* Rb2Th(SH)2S2 (C2/m): r2SCAN+rVV10 shifted to the HSE06 gap direct absorption onset at α = 1 μm⁻¹ 3.83 eV, calculated absorption onset energy minus bandgap 0.39 eV, direct absorption onset at α = 10 μm⁻¹ 4.00 eV, absorption coefficient at 589 nm from direct transitions 0.00 per μm, theoretical maximum power conversion efficiency of a 0.5 μm thick solar cell from direct absorption 0.3 %
* Y3NiAl3Ge2 (P-62m): r2SCAN pressure derivative of the highest mode frequency 5.1 cm-1/GPa, −∂ln ν/∂ln V for the topmost phonon mode 1.39, γ_min for phonon modes with ω ≥ 50 cm-1 1.39, B0 92 GPa
* BaMgO2 (P3121): diffusion Monte Carlo on cohesion (with LDA's fixed nodes) cohesive energy E_coh from diffusion quantum Monte Carlo 5.12 eV atom⁻¹
* Ba₃V₂O₈ (R3̄m, no. 166), [11̄00] axis strained uniaxially by +0.75%: PBEsol lowest optical phonon frequency at Γ (imaginary shown as negative) 27.75 cm⁻¹, average ε∞ 4.025, long-wavelength refractive index n∞ averaged over polarisation directions 2.006
* TiMnCoPt (F-43m), Nb substituting for Ti, 1 in 8: PBEsol lattice parameter a 6.024 angstrom, avg. dopant–NN distance (8 neighbors) 2.639 angstrom, volume change per atom 0.689 %
* K₂MgCoH₆ (P3̄m1, no. 164): HSE06 elastic stiffness coefficient c33 110.8 GPa, elastic stiffness coefficient c44 10.79 GPa, polycrystalline Poisson's ratio ν (Hill average) 0.209, longitudinal acoustic velocity (polycrystalline average) 4.619 km/s, S-wave velocity of the polycrystalline material 2.801 km/s, Debye temperature from elastic constants 380.0 K
* Zr2VPt9 (P4/mmm): r2SCAN V/N 16 Å³ per atom
* CaZrN₂ (R3̄m, no. 166): r2SCAN with spin–orbit coupling (remark: The undoped crystal's own electrons and holes change the coefficient by 10 μV/K or more up to 10¹⁸ per cm³ at 900 K, and the second set's often at heavier doping and lower temperature too. Those values hang on the gap, and on giving electrons and holes the same relaxation time. r2SCAN usually makes a gap too narrow. HSE06 gives these bands a gap of 1.38 eV) σa/τ (undoped, 600 K) 0.0029 ×10¹⁸ per Ω m s, σa/τ (undoped, 900 K) 0.077 ×10¹⁸ per Ω m s, undoped electrical conductivity over relaxation time along the c axis at 600 K 0.0023 ×10¹⁸ per Ω m s, undoped electrical conductivity over relaxation time along the c axis at 900 K 0.061 ×10¹⁸ per Ω m s